Calculated properties

Q: What does PBE give for Al2Rh10Ta5Hf3 (#123)?
A: The unit cell volume is 318.2 Å³ and the number of formula units Z is 1.

Task: estimate the HSE06 result for delafossite AlCuO2 (#166).
Answer: unit cell volume (hexagonal axes, Z = 3) 119.5 Å³

Q: What does r²SCAN+U give for Mn2NiLi5O8 (#12)?
A: The unit cell volume is 264.0 Å³ and the number of formula units Z is 2.

Q: What does MACE-MPA-0 (machine-learned potential) give for Sn6Mn6Mg (#191)?
A: The unit cell volume is 237.2 Å³, the number of formula units Z is 1 and the volume per atom is 18.25 Å³.

Q: What does PBEsol give for MoTi2Nb (#225)?
A: The unit cell volume is 255.9 Å³ and the number of formula units Z is 4.

Q: What does r2SCAN give for IrCr3 (#223)?
A: The unit cell volume (8 atoms) is 97.66 Å³.

Q: What does r2SCAN give for RuMgGe (#129)?
A: The unit cell volume (6 atoms) is 103.4 Å³ and the volume per atom is 17.23 Å³.

Task: estimate the r2SCAN result for Re2Be2N3 (#164).
Answer: unit cell volume (Z = 1) 64.26 Å³